mercury(II) metavanadate (C2/m, no. 12)
functional: PBEsol+DMFT
largest lasting moment of a d shell in the paramagnet: 0.054 μB
largest instantaneous moment of a d shell: 1.468 μB

MnPt2 (I4_1/amd, no. 141)
functional: r²SCAN + SOC
magnetic anisotropy constant: -2.08 MJ/m³
magnetic anisotropy energy: -0.58 meV per magnetic atom

Li2Ba2SbAs (P-6m2, no. 187), substitutional Mg on the Li site (Mg_Li), 1d (1/3, 2/3, z) with z = 0.5, growth limit where the defect's ΔHf is lowest
functional: r²SCAN+rVV10 with HSE06 band edges
remark: further charges may be stable
formation energy with Fermi level at valence band top (charge +1): -0.50 eV

Ba8AsN2 (C2/m, no. 12)
functional: r²SCAN+rVV10
field gradient's asymmetry (As): 0.49
field gradient's asymmetry (N): 0.14

ThOsH6 (R-3m, no. 166), at 4 GPa
functional: PBEsol0
volume: 8.1 Å³/atom

Y2IrAuAl4 (Amm2, no. 38)
functional: r2SCAN
nearest neighbours (Ir–Al): 2.55 Å
nearest neighbours (Au–Al): 2.61 Å
nearest neighbours (Y–Ir): 2.90 Å
nearest neighbours (Y–Au): 2.94 Å

CaScO(BO3) (Pnma, no. 62), (110) face, terminated by half a plane of O over O, from the bulk band edges
functional: HSE06
surface electron affinity: 0.11 eV

OsCuO3 (R-3, no. 148)
functional: PET-OMat-S (machine-learned potential)
remark: doubtful: it relaxed to a cell whose proportions differ from the given one's by over 8%
lowest optical phonon at the zone centre (negative if imaginary): -103.3 cm⁻¹

monoclinic lithium manganese sulfate (100) surface, terminated by O (out of SO) over S (out of SO) and O, from the bulk band edges
functional: HSE06
surface ionization energy: 9.70 eV

zirconium nitride (100)/1L-MoSe2
functional: r²SCAN+rVV10 with HSE06 band edges
remark: this method failed a lab check: a barrier's change between two contacts, against spectra
electron barrier: 0.285 eV
hole barrier: 1.521 eV

corundum V2O3 (R-3c), +2% biaxial strain in the (11-20) plane
functional: mBEEF
density of states within about 0.2 eV of the Fermi level: 0.489 states/eV per atom
spin polarisation near the Fermi level: 100 %
largest spin moment on one atom: 1.960 μB
expt.: unstrained V2O3 (R-3c): ordered moment 1.2 μB (for V)

TiAu5 (P-62m, no. 189), lattice parameters set to ScAu5 values
functional: PBEsol+DMFT
calculated band gap: 0.00 eV